Computed values

| formula | space group | case | method | remark | migration barrier for interstitial Cu along the easiest path, by HSE06 [eV] |
|---|---|---|---|---|---|
| Al2O3 | Pna21 | - | HSE06 (on a learned potential's structures, which DFT didn't relax again where its forces were small, with any size correction from that potential's own relaxations, and in HSE06's lattice) | here with no correction for the supercell's size | 1.26 |
| hafnium germanate (HfGeO4) | No. 88 | ion: Cu, by: interstitial, directions: 1 | a search for hops corrected in HSE06 (with a learned potential, which alone relaxed some or all structures) | - | 0.832 |